crystal  symmetry  theory  result
Ba2AgAuBi2  P-6m2  r2SCAN+rVV10  ΔE_hull 1 meV per atom; cohesion energy 3.61 eV per atom; N(E_F) 0.03 per eV per atom; band-structure Sommerfeld coefficient γ_band 0.42 mJ/(mol K²); crystallographic density D_x 8.51 g/cm3; ΔH_f (incl. SOC) -0.836 eV per atom
rhombohedral Tl2AgTeO6  R3  DFT-r2SCAN  ΔE_hull 74 meV per atom; cohesion energy 3.41 eV per atom; N(E_F) 0.22 per eV per atom; band-structure Sommerfeld coefficient γ_band 5.1 mJ/(mol K²); crystallographic density D_x 8.45 g/cm3; ΔH_f (incl. SOC) -0.748 eV per atom
tetragonal TaFe2Pt9  P4/mmm  DFT-r2SCAN  ΔE_hull 0.0 meV per atom; cohesion energy 6.17 eV per atom; N(E_F) 0.49 per eV per atom; band-structure Sommerfeld coefficient γ_band 13.9 mJ/(mol K²); crystallographic density D_x 18.89 g/cm3; ΔH_f (incl. SOC) -0.448 eV per atom
rhombohedral Li6Ir2Ga  R-3m  DFT-r2SCAN  ΔE_hull 41 meV per atom; cohesion energy 3.20 eV per atom; N(E_F) 0.33 per eV per atom; band-structure Sommerfeld coefficient γ_band 7.02 mJ/(mol K²); crystallographic density D_x 6.80 g/cm3; ΔH_f (incl. SOC) -0.241 eV per atom
CrRh6Pd  P4/mmm  DFT-r2SCAN  ΔE_hull 29 meV per atom; cohesion energy 5.08 eV per atom; N(E_F) 0.99 per eV per atom; band-structure Sommerfeld coefficient γ_band 18.72 mJ/(mol K²); crystallographic density D_x 11.69 g/cm3
ZrTi2Ni9  R3m  DFT-r2SCAN  ΔE_hull 19 meV per atom; cohesion energy 5.18 eV per atom; N(E_F) 0.29 per eV per atom; band-structure Sommerfeld coefficient γ_band 8.3 mJ/(mol K²); crystallographic density D_x 8.34 g/cm3
cubic Ba4Bi3  I-43d  r2SCAN+rVV10  ΔE_hull 22 meV per atom; cohesion energy 3.53 eV per atom; N(E_F) 1.05 per eV per atom; band-structure Sommerfeld coefficient γ_band 17.36 mJ/(mol K²); crystallographic density D_x 6.57 g/cm3; ΔH_f (incl. SOC) -1.193 eV per atom
La2MgZn4In3  P-4m2  DFT-r2SCAN  ΔE_hull 22 meV per atom; cohesion energy 2.72 eV per atom; N(E_F) 0.35 per eV per atom; band-structure Sommerfeld coefficient γ_band 8.2 mJ/(mol K²); crystallographic density D_x 6.61 g/cm3